| Compound | Space group | Method | Result |
|---|---|---|---|
| NbRuVW | #216 | r²SCAN | convex hull distance ΔE$_{hull}$ 74 meV/atom; cohesion energy 6.52 eV atom⁻¹; DOS(E$_F$) 0.38 per eV per atom; γ$_{bare}$ 3.60 mJ/(mol K²); calculated density 11.79 g/cc; heat of formation with spin-orbit effects included -0.165 eV atom⁻¹ |
| MnFe5 | P1 | PBEsol+DMFT | γ$_{el}$ 24.024 mJ/(mol K²) |